At the r²SCAN level, Ca2IrSi2 (P4/mbm) shows a states at the Fermi level per eV per atom of its element (Ca 3d) of 0.24, a states at the Fermi level per eV per atom of its element (Ir 5d) of 0.41 and a states at the Fermi level per eV per atom of its element (Si 3p) of 0.25.
At the r2SCAN+rVV10 level, La2AgInSe5 (Cmc21) shows a band centre from the valence band top (filled shells, In 5s) of -6.27 eV, an electrons per atom (filled shells, In 5p) of 1.7, an electrons per atom (filled shells, Se 4p) of 4.6 and a band centre from the valence band top (filled shells, Se 4p) of -2.29 eV.
At the r2SCAN+U+rVV10 shifted to the HSE06 gap level, Mo2O5 (molybdenum pentoxide) (Pmmn) shows a refractive index at 589 nm (along a) of 2.78, a refractive index at 589 nm (along b) of 2.97 and a refractive index at 589 nm (along c) of 2.52.
According to r²SCAN, Hf6IrSn (R-3) has a field gradient Vzz (Sn) of -1.88 ×10²¹ V/m² and a field gradient's asymmetry (Sn) of 0.00.